r2SCAN+rVV10 predicts that Zr4NiCu (space group Cmmm) has a density of states within about 0.2 eV of the Fermi energy of 0.762 states/eV per atom.
DFT (r2SCAN) predicts that CrZr2NbN4 (space group C2/m) has a density of states within about 0.2 eV of the Fermi energy of 0.393 states/eV per atom, a spin polarization P close to the Fermi level of 17.66 % and a largest local spin magnetic moment μ_spin of 2.423 μ_B.
SCAN predicts that RbMnS2 (space group I-4m2) (remark: not the ground state) has a density of states within about 0.2 eV of the Fermi energy of 0.465 states/eV per atom, a ⟨vF⟩ of 3.003 10⁵ m/s, a spin polarization P close to the Fermi level of 100 % and a largest local spin magnetic moment μ_spin of 3.813 μ_B.
DFT (r2SCAN) gives InAl3N2P2 (space group Cm) a density of states within about 0.2 eV of the Fermi energy of 0.028 states/eV per atom.